crystal & symmetry & case & method & remark & result \\
\hline
Cl$_6$Cs$_2$HfHg & R-3m & - & r2SCAN+rVV10 & - & nearest-neighbour bond length d(Hf–Cl) 2.45 angstrom; nearest-neighbour bond length d(Hg–Cl) 3.57 angstrom; nearest-neighbour bond length d(Cs–Cl) 3.60 angstrom \\
CLi$_2$Rh$_2$ & P4/mmm & - & r²SCAN & - & crystal density 6.05 g/cm³; energy relative to the most stable decomposition products -38 meV atom⁻¹; cohesive energy (E$_{coh}$) 4.51 eV per atom; total DOS at the Fermi energy 0.39 per eV per atom \\
aluminum arsenate (AlAsO$_4$) & C222$_1$ & -3% biaxial strain in the (001) plane, other dimensions held & HLE16 & - & electron effective mass 0.88 mₑ \\
As$_4$HfNi$_3$PdTi$_2$ & Pm & - & r²SCAN & - & 46 component of the elastic stiffness tensor in Voigt notation -2.6 GPa \\
AlCuSe$_4$Zn$_2$ & I-42m & - & r2SCAN+rVV10 & - & pressure coefficient of the mean refractive index -2.97 10⁻³ per GPa; stress-optical constant C$_{max}$ 26.23 per TPa; maximum acousto-optic figure of merit M$_2$ for longitudinal waves 8.50 10⁻¹⁵ s³/kg; maximum Brillouin figure of merit n⁷p²/(ρv) 47.0 10⁻⁹ m² s/kg \\
Mg$_2$Mo$_3$O$_8$ & P6$_3$mc & - & r2SCAN+U & - & mass-specific isochoric heat capacity at 298 K 0.497 kJ/(kg K) \\
Ag5Zn3 & Amm2 & - & PET-OMat-S (machine-learned potential) & - & bulk modulus K 86 GPa \\
uranyl metaborate (UB$_2$O$_6$) & C2/c & - & r2SCAN+rVV10 & - & zz component of the U electric-field-gradient tensor in its principal axis system 90.9 ×10²¹ V/m²; U quadrupolar asymmetry parameter η$_Q$ 0.59; zz component of the B electric-field-gradient tensor in its principal axis system 3.00 ×10²¹ V/m²; B quadrupolar asymmetry parameter η$_Q$ 0.39; B quadrupolar coupling constant C$_Q$ (absolute value) 2.94 MHz; maximum boron nuclear quadrupole resonance (NQR) frequency 1.51 MHz \\
BeMgTe$_2$ & P-4m2 & - & r2SCAN+rVV10 and r2SCAN & signs depend on the cell's orientation & piezoelectric matrix element d$_{15}$ (strain-charge form) -2.9 pC/N; piezoelectric matrix element d$_{31}$ (strain-charge form) 0.8 pC/N \\
SrZrSiO5 & C2/c & - & r²SCAN & without LO-TO splitting & top zone-centre optical mode 957 cm^-1 \\
Cu$_3$La$_4$Ru & P4/mmm & - & r²SCAN & - & La 5d projected DOS at the Fermi level (states/eV per La atom) 0.83; La 4f projected DOS at the Fermi level (states/eV per La atom) 0.11; Ru 4d projected DOS at the Fermi level (states/eV per Ru atom) 0.70; Cu 3d projected DOS at the Fermi level (states/eV per Cu atom) 0.12 \\
SrRh2Sn & P63/mmc & - & r²SCAN & - & plasma energy 3.76 eV; square root of the mean-square Fermi velocity 6.09 ×10⁵ m/s; ρ$_0$ × λ 21.5 ×10⁻¹⁶ Ω m²; minimum plasma energy ħω_p 3.00 eV; ħω_p (max) 4.08 eV; ρ$_{0λ}$ along the best axis 19.1 ×10⁻¹⁶ Ω m² \\
BiSe$_3$Si & R-3 & chlorine dopant on a selenium site, in the growth that favours it most & r2SCAN+rVV10 with HSE06 band edges & - & formation energy at the VBM for charge state +1 0.16 eV; formation energy at the VBM for charge state -1 1.64 eV \\
CsNbO$_4$Rb$_2$ & I-42m & - & GGA-PBEsol & - & lowest ω$_{opt}$(Γ) (< 0 if imaginary) 49.95 cm^-1; orientationally averaged electronic relative permittivity ε$_r$,∞ 2.772; directionally averaged long-wavelength refractive index 1.665; birefringence (n$_e$ − n$_o$) -0.036 \\
HoTaO4 & P2/c & at 600 K & r²SCAN & - & median MFP of heat-carrying phonons 11 nm; median group velocity of heat-carrying phonons 2.7 km s⁻¹; median relaxation time τ of the heat carriers 3.8 ps \\
HfSe3 & P21/m & - & r2SCAN + SOC & The undoped crystal's own electrons and holes change the coefficient by 10 μV/K or more up to 10¹⁹ per cm³ at 600 K and up to 10²⁰ at 900 K, and the second set's often at heavier doping and lower temperature too. Those values, of which some even have their sign reversed, hang on the gap, and on giving electrons and holes the same relaxation time. r2SCAN usually makes a gap too narrow. HSE06 gives these bands a gap of 0.79 eV & Seebeck coefficient S (undoped, DOS scattering, 300 K) 151 uV/K; Seebeck coefficient S (undoped, DOS scattering, 600 K) -97 uV/K; Seebeck coefficient S (undoped, DOS scattering, 900 K) -143 uV/K \\
Al$_2$Ca$_3$P$_4$ & C2/c & - & phonons at Γ and the response to a field (r2SCAN+rVV10) & - & AMSET input static dielectric constant ε$_0$ 16.0; effective polar phonon energy 36 meV \\
As$_2$BaCdRb$_2$ & Pmc2$_1$ & - & r2SCAN+rVV10 & - & energy above the hull (EAH) 2 meV atom⁻¹; cohesive energy (E$_{coh}$) 2.67 eV per atom; crystal density 4.97 g/cm³ \\
Ca2RhNbO6 & P21/c & at 300 K & r²SCAN & - & median MFP of heat-carrying phonons 41 nm; median group velocity of heat-carrying phonons 3.7 km s⁻¹; median relaxation time τ of the heat carriers 9.4 ps \\
copper(I) hexafluoroarsenate (CuAsF$_6$) & R-3 & (10-17) surface plane & r²SCAN & perhaps lowered by a distortion & surface energy 0.17 J/m² \\
PdRh$_3$ & P4/mmm & - & r²SCAN & - & ΔE$_f$ 0.05 eV per atom \\
BaH2SiP4O14 & P-1 & - & r²SCAN & - & energy above the hull (EAH) 0.0 meV atom⁻¹; cohesive energy (E$_{coh}$) 5.36 eV per atom; crystal density 3.32 g/cm³ \\
europium(II) fluoride (EuF$_2$) & Fm-3m & - & HSEsol & in its own antiferromagnetic order & net spin moment 0.00 μ_B/atom \\
BN on Bi2Se3 & - & - & r2SCAN+rVV10 with HSE06 band edges & - & conduction-band offset (top layer minus the bottom layer) 4.34 eV \\
KLaO$_4$Zr & P-42$_1$m & - & r²SCAN & - & zz component of the K electric-field-gradient tensor in its principal axis system -0.39 ×10²¹ V/m²; K quadrupolar asymmetry parameter η$_Q$ 0.78; K quadrupolar coupling constant C$_Q$ (absolute value) 0.564 MHz; maximum potassium nuclear quadrupole resonance (NQR) frequency 0.309 MHz; zz component of the La electric-field-gradient tensor in its principal axis system -11.5 ×10²¹ V/m²; La quadrupolar asymmetry parameter η$_Q$ 0.60 \\
Ga$_3$Pd$_2$Y & Cmcm & - & r²SCAN & - & Y 4d projected DOS at the Fermi level (states/eV per Y atom) 0.80; Pd 4d projected DOS at the Fermi level (states/eV per Pd atom) 0.39; Ga 4s projected DOS at the Fermi level (states/eV per Ga atom) 0.046; Ga 4p projected DOS at the Fermi level (states/eV per Ga atom) 0.38 \\
Cs$_4$Ge$_{10}$La$_7$Se$_{14}$Th$_5$ & P1 & - & r²SCAN & - & crystal density 5.76 g/cm³; energy relative to the most stable decomposition products 148 meV atom⁻¹; cohesive energy (E$_{coh}$) 4.82 eV per atom; total DOS at the Fermi energy 0.17 per eV per atom \\
As$_4$In$_5$Sb & R3m & -0.75% uniaxial strain along [11-20] & PET-MAD-S 1.6 (machine-learned potential) & - & lowest ω$_{opt}$(Γ) (< 0 if imaginary) 28.30 cm^-1 \\
Au$_3$Ca$_4$Ga & Pmm2 & - & r²SCAN & - & net spin moment 0.00 μ_B/atom \\
amorphous Si$_{0.473}$C$_{0.231}$N$_{0.297}$:H (9 at.% H, ρ = 2.429 g/cm³) & - & - & r2SCAN+rVV10 & a learned potential made the glass & mean Born charge of C -2.27 e; mean Born charge of H -0.20 e; mean Born charge of N -2.61 e; mean Born charge of Si 2.81 e \\
MnRh2S4 & Fd-3m & - & r²SCAN & - & ω$_{max}$ 383 cm^-1; mean phonon frequency 248 cm^-1; T$_D$ derived from the average phonon frequency 476 K; largest phonon band gap 7 cm^-1; E$_{ZPE}$ 46.2 meV atom⁻¹; mass-specific isochoric heat capacity at 298 K 0.394 kJ/(kg K) \\
Heusler AlCo$_2$Ti & - & +2% uniaxial strain along [001] & EAM (force field) & - & volume 13.8 A^3/atom \\